Computed values

Within r²SCAN with HSE06 band edges, Ta_{Mg} in MgZn₇Se₈ (space group F4̄3m) (remark: further charges may be stable) is found to have an emission width at 300 K (electron capture at charge +2) of 0.28 eV.

Within r2SCAN, TaRh₂ (space group Pnma) (600 K) (remark: metallic, and in good metals electrons carry most of the heat; the lattice part leaves out scattering by electrons, so may be too high) is found to have a lattice thermal conductivity (a) of 2.5 W/(m K), a lattice thermal conductivity (b) of 1.6 W/(m K) and a lattice thermal conductivity (c) of 2.0 W/(m K).

Within derived from AMSET without the carriers' screening of phonons (r²SCAN's bands fitted to HSE06's, with spin-orbit coupling), and from the phonons' Boltzmann equation (r²SCAN), AgCu₂Sc₃Se₆ (space group P31m) (temperature: 300) is found to have a peak figure of merit with electrons at 900 K for the lattice scaled from 300 K of 1.80.

Within r2SCAN, LaY2Pd (space group Pnma) is found to have a mean spins with what they induce (La) of 0.33 μB and a mean spins with what they induce (Y) of 0.28 μB.

a TaN(101̄0) (P6̄2m) contact to tetragonal BaAu₂O₄(110) was studied in r²SCAN+rVV10 with HSE06 band edges (remark: this method failed a lab check: a barrier's change between two metals on one substrate), where its electron barrier equals 1.17 eV and its hole barrier equals 1.83 eV.

Nb₃Fe₂Ni (space group I4/mmm) was studied in HSE06, where its calculated band gap equals 0.0 eV.

Ba₂SrCaSe₃S (space group P1) was studied in SevenNet-l3i5 (machine-learned potential), where its bulk modulus equals 40 GPa.

Within HSE06, Sb₈S₃ (space group R3̄m) is found to have a calculated band gap of 0.0 eV.

Within r2SCAN, CrMn₂Fe (space group P4/mmm) is found to have a quadrupole coupling size (Mn) of 22.8 MHz, a highest NQR line (Mn) of 6.12 MHz, a field gradient Vzz (Fe) of 0.15 ×10²¹ V/m² and a field gradient's asymmetry (Fe) of 0.00.

Within r2SCAN, Ni3B (space group P21/m) is found to have a formation energy of -0.2 eV per atom. As measured, Ni3B (orthorhombic, Pnma) has a formation enthalpy of -88.9 kJ/mol, or -0.23 eV/atom (298 K).

tantalum diboride (space group P3̄m1) was studied in r²SCAN+rVV10, where its density of states within about 0.4 eV of the Fermi level equals 0.322 states/eV per atom.

The Si 2p3/2 core level of BaSi4O9 (space group P-6c2) was studied in HSE06, where its binding energy from the valence band top equals 99.36 eV.

K₃La₃TiS₈ (space group R3̄m) was studied in r²SCAN+rVV10, where its energy above hull equals 73 meV/atom, its cohesive energy equals 5.00 eV/atom and its density equals 3.24 g/cm³.

RuRhCoAl3 (space group P3m1) was studied in HISS, where its density of states within about 0.4 eV of the Fermi level equals 0.164 states/eV per atom.

Within HSE06 with r²SCAN's spin-orbit shift, 1L-Mo₀.₅W₀.₅Te₂/1L-ZrSeS (remark: unreliable, as it has next to no gap) is found to have a calculated lower sheet's gap of 1.376 eV and a calculated upper sheet's gap of 1.286 eV.

Ni₃Pd₅ (space group P4/mmm) was studied in r2SCAN, where its shear modulus equals 72.1 GPa, its Young's modulus equals 192 GPa, its Poisson ratio equals 0.33, its density equals 10.9 g/cm³, its hydrostatic bulk modulus equals 188 GPa and its universal anisotropy index equals 1.1.